DFT results

FeO2H (space group P1, No. 1)
functional: r2SCAN
conventional cell volume: 182.4 Å³
number of atoms in the cell: 20

CuCs3O (space group P63/mmc, No. 194)
functional: PBE+D3(BJ)
conventional cell volume (Z = 2): 388.9 Å³

Th2ZnMgN4 (space group Pmm2, No. 25)
functional: HSE06
conventional cell volume: 125.1 Å³
number of atoms in the cell: 8
volume per atom: 15.64 Å³

RhPd5Pt6 (space group Immm)
functional: r2SCAN
conventional cell volume: 361.0 Å³
number of atoms in the cell: 24

InV2C (space group P63/mmc, No. 194)
functional: MS-PBEl
conventional cell volume: 106.3 Å³
number of formula units Z: 2

InGa2Al2As5 (space group Cm)
functional: PBE
conventional cell volume: 495.8 Å³
number of formula units Z: 2
volume per atom: 24.79 Å³

YPt2Cu (space group I4/mmm)
functional: PBEsol
conventional cell volume: 131.9 Å³
number of formula units Z: 2

Ga2CuInO4 (space group P-6m2, No. 187)
functional: r2SCAN
conventional cell volume: 94.13 Å³
number of atoms in the cell: 8
volume per atom: 11.77 Å³